First-principles data

According to PET-OMAD-S (machine-learned potential), Ag2AlGaSSe3 [P1] has a unit cell volume of 185.8 Å³ and a number of atoms in the cell of 8.
At the PET-MAD-S 1.6 (machine-learned potential) level, Bi$_2$PdRuHf$_2$ [I$\bar{4}$2d] shows a unit cell volume (24 atoms) of 524.3 Å³.
At the r2SCAN meta-GGA level, Y$_6$AsBi$_3$Sb$_2$ [C2] shows a unit cell volume (24 atoms) of 716.0 Å³.
At the r2SCAN meta-GGA level, Ta$_2$LaGe$_2$ [I4/mmm] shows a unit cell volume of 207.0 Å³ and a number of atoms in the cell of 10.